{"formula": "La₂MgCo", "sg": "P4/mmm", "xc": "r2SCAN meta-GGA", "energy above the convex hull [meV atom⁻¹]": 53, "E_coh per atom [eV atom⁻¹]": 3.62, "DOS(EF) [per eV per atom]": 0.64, "unrenormalized Sommerfeld coefficient γ0 [mJ/(mol K²)]": 6.04, "ρ [g/cm^3]": 5.47}
{"formula": "RbTe₂O₆", "sg": "Fd-3m", "xc": "r2SCAN meta-GGA", "energy above the convex hull [meV atom⁻¹]": 13, "E_coh per atom [eV atom⁻¹]": 3.74, "DOS(EF) [per eV per atom]": 0.04, "unrenormalized Sommerfeld coefficient γ0 [mJ/(mol K²)]": 0.72, "ρ [g/cm^3]": 5.15, "energy of formation including the spin-orbit interaction [eV atom⁻¹]": -1.242}
{"formula": "Y₂Rh₂Ir₃B₄", "sg": "Fmmm", "xc": "r2SCAN meta-GGA", "energy above the convex hull [meV atom⁻¹]": 51, "E_coh per atom [eV atom⁻¹]": 6.73, "DOS(EF) [per eV per atom]": 0.28, "unrenormalized Sommerfeld coefficient γ0 [mJ/(mol K²)]": 7.2, "ρ [g/cm^3]": 11.11, "energy of formation including the spin-orbit interaction [eV atom⁻¹]": -0.785}
{"formula": "Li₄FePtO₆", "sg": "C2", "xc": "r2SCAN+U", "energy above the convex hull [meV atom⁻¹]": 5, "DOS(EF) [per eV per atom]": 0.41, "unrenormalized Sommerfeld coefficient γ0 [mJ/(mol K²)]": 11.6, "ρ [g/cm^3]": 5.81, "energy of formation including the spin-orbit interaction [eV atom⁻¹]": -1.720}
{"formula": "FeNiPt", "sg": "C2", "xc": "r2SCAN meta-GGA", "energy above the convex hull [meV atom⁻¹]": 53, "E_coh per atom [eV atom⁻¹]": 5.22, "DOS(EF) [per eV per atom]": 0.62, "unrenormalized Sommerfeld coefficient γ0 [mJ/(mol K²)]": 4.38, "ρ [g/cm^3]": 13.38, "energy of formation including the spin-orbit interaction [eV atom⁻¹]": -0.215}
{"formula": "TaAu₃", "sg": "P4/mmm", "xc": "r2SCAN meta-GGA", "energy above the convex hull [meV atom⁻¹]": 2, "E_coh per atom [eV atom⁻¹]": 4.63, "DOS(EF) [per eV per atom]": 0.52, "unrenormalized Sommerfeld coefficient γ0 [mJ/(mol K²)]": 4.88, "ρ [g/cm^3]": 18.37, "energy of formation including the spin-orbit interaction [eV atom⁻¹]": -0.088}
{"formula": "YPd₂Sn", "sg": "P2₁/m", "xc": "r2SCAN meta-GGA", "energy above the convex hull [meV atom⁻¹]": 25, "E_coh per atom [eV atom⁻¹]": 4.78, "DOS(EF) [per eV per atom]": 0.42, "unrenormalized Sommerfeld coefficient γ0 [mJ/(mol K²)]": 3.92, "ρ [g/cm^3]": 8.93, "energy of formation including the spin-orbit interaction [eV atom⁻¹]": -0.882}
{"formula": "Y4GeTe2S", "sg": "P2/m", "xc": "r2SCAN+rVV10", "energy above the convex hull [meV atom⁻¹]": 14, "E_coh per atom [eV atom⁻¹]": 5.40, "DOS(EF) [per eV per atom]": 0.35, "unrenormalized Sommerfeld coefficient γ0 [mJ/(mol K²)]": 6.56, "ρ [g/cm^3]": 5.70, "energy of formation including the spin-orbit interaction [eV atom⁻¹]": -1.708}